First-principles data

Within PET-OMat-S (machine-learned potential), Cd2ZnS2Se (P3m1) is found to have a conventional cell volume (6 atoms) of 151.8 Å³ and a volume per atom of 25.31 Å³.
HgZn$_2$S$_3$ (#156) was studied in PET-MAD-S 1.6 (machine-learned potential), where its conventional cell volume equals 259.2 Å³, its number of atoms in the cell equals 12 and its volume per atom equals 21.60 Å³.